First-principles data

Compound & Symmetry & Case & Theory & Result \\
\hline
CoSn2 & I4/mcm & - & r2SCAN & 300 K lattice-scattering resistivity in the basal plane 10.42 μΩ cm; 300 K lattice-scattering resistivity along c 21.47 μΩ cm; total EPC strength λ 0.237; electron mean free path λ (300 K) 12.37 nm \\
Sr$_2$MnO$_3$ & Immm & - & HSE06 & E$_f$ -2.42 eV atom⁻¹ \\
Nb$_2$HfC$_3$ & Immm & - & r2SCAN & electrical resistivity at 300 K 23.7 μΩ cm \\
Bi$_3$O$_4$Cl & C2/c & at 300 K & r2SCAN & a-axis phonon thermal conductivity κ$_{ph}$ 0.64 W/m·K; κ$_{lat}$ (b axis) 0.99 W/m·K; lattice part of the thermal conductivity along c 1.5 W/m·K \\
anti-Ruddlesden-Popper Ca$_4$Sb$_2$O & I4/mmm & - & r2SCAN+rVV10 and r2SCAN & electron polaron coupling constant α 1.01; electron polaron binding energy 29 meV; conduction-band polaron mass 0.30 mₑ; hole Fröhlich parameter α$_h$ 1.16; polaron binding energy E$_p$ (holes) 33 meV; polaron mass for holes 0.48 mₑ \\
Cs$_3$Cr$_2$Cl$_9$ & P6$_3$/mmc & - & r2SCAN+U+rVV10 & T$_{MF}$ 11 K; Weiss temperature -15 K \\
Hf$_2$Fe$_3$Pt & P6$_3$/mmc & - & r2SCAN & smallest iron–iron separation d$_{min}$ 2.39 Å; nearest-neighbour bond length d(Fe–Pt) 2.58 Å; nearest-neighbour bond length d(Hf–Pt) 2.94 Å \\
CdZn5Se3S3 & R3 & 1 + 1 superlattice & GLLB-SC & conduction-band effective mass 0.16 mₑ \\
Ca$_2$NiMnCm$_2$O$_8$ & Cm & - & r2SCAN+U & E$_{hull}$ 34 meV/atom; volumetric mass density 7.86 g/cm^3; M$_{tot}$ 0.00 μB per formula unit; ΔH$_f$ (incl. SOC) -2.829 eV atom⁻¹ \\
SrPdAuSn$_2$ & P4/nmm & - & r2SCAN & plasma energy ħω_p 5.23 eV; Fermi-surface rms average of v$_F$ 7.73 ×10⁵ m/s; bulk resistivity × electron mean free path 14.3 ×10⁻¹⁶ Ω m²; smallest principal plasma frequency 4.14 eV; largest principal plasma frequency 5.70 eV; resistivity scaling figure of merit ρλ for the best axis 12.0 ×10⁻¹⁶ Ω m² \\
Ba$_3$SrSi$_2$ & Pmc2$_1$ & at 600 K & r2SCAN & wavenumber below which vibrational modes carry 50% of the heat current 26 1/cm; wavenumber below which vibrational modes carry 90% of the heat current 82 1/cm \\
Mg2Si2As3P & C2 & - & r2SCAN shifted to the HSE06 gap & n(0) 2.89; clamped-ion dielectric permittivity ε(∞) 8.37; index of refraction at 589 nm 3.23; long-wavelength refractive-index anisotropy 0.032; Δn(589 nm) 0.078; energy at which direct absorption first reaches 1 per micrometre 2.67 eV \\
Y$_3$ZnGa$_3$Ge$_2$ & P$\bar{6}$2m & - & r2SCAN & absorption cross section per particle volume (C$_{abs}$/V) for a small sphere immersed in water, 400 to 700 nm 10 μm²/μm³; absorption cross section per particle volume (C$_{abs}$/V) for a small sphere immersed in water, 700 to 1350 nm 3.5 μm²/μm³ \\
V(CO$_3$)$_2$ (vanadium(IV) carbonate) & P2$_1$/c & (10$\bar{4}$) surface, O termination above O and O, from the bulk band edges & r2SCAN+U & valence band maximum below the vacuum level 8.05 eV \\
HfTi$_6$Nb & Amm2 & - & r2SCAN & E$_f$ 0.07 eV atom⁻¹ \\
V$_4$WMn$_5$ & P4/mmm & - & r2SCAN & imaginary part of the interband dielectric function at 0.5 eV 65; imaginary part of the interband dielectric function at 0.75 eV 35; imaginary part of the interband dielectric function at 1 eV 30; imaginary part of the interband dielectric function at 1.25 eV 26; imaginary part of the interband dielectric function at 1.5 eV 21; imaginary part of the interband dielectric function at 2 eV 18 \\
CdZnSb$_2$ & Pca2$_1$ & - & HSE06 & theoretical energy gap 0.42 eV \\
ZrIr$_4$Sn$_6$ & I$\bar{4}$2m & (001) surface, 9.6 Å film & r2SCAN & average DOS within approximately ±0.2 eV of the Fermi level 0.467 states/eV per atom \\
Ca$_2$GaN & P2$_1$/m & - & r2SCAN & calcium 3d density of states at the Fermi energy per eV per calcium atom 0.13; gallium 4s density of states at the Fermi energy per eV per gallium atom 0.080; gallium 4p density of states at the Fermi energy per eV per gallium atom 0.84; nitrogen 2p density of states at the Fermi energy per eV per nitrogen atom 0.075 \\
Ta2PtAl & Immm & - & r2SCAN & plasma energy ħω_p 5.83 eV; Fermi-surface rms average of v$_F$ 6.11 ×10⁵ m/s; bulk resistivity × electron mean free path 10.1 ×10⁻¹⁶ Ω m²; smallest principal plasma frequency 3.54 eV; largest principal plasma frequency 6.80 eV; resistivity scaling figure of merit ρλ for the best axis 7.75 ×10⁻¹⁶ Ω m² \\
MoRu$_3$Si$_2$ & P4/mmm & - & LDA & average DOS within approximately ±0.2 eV of the Fermi level 0.409 states/eV per atom \\
NiZnP2 & P-3m1 & (01-11) surface, no spin & r2SCAN & surface energy σ 0.65 J/m2 \\
La$_6$YAg$_5$ & Cmmm & - & r2SCAN & plasma energy ħω_p 2.30 eV; Fermi-surface rms average of v$_F$ 2.81 ×10⁵ m/s; bulk resistivity × electron mean free path 28.2 ×10⁻¹⁶ Ω m²; smallest principal plasma frequency 2.20 eV; largest principal plasma frequency 2.44 eV; resistivity scaling figure of merit ρλ for the best axis 25.8 ×10⁻¹⁶ Ω m² \\
FeAlAm$_3$S$_7$ & P6$_3$ & - & r2SCAN & electronic DOS at the Fermi energy 0.63 per eV per atom \\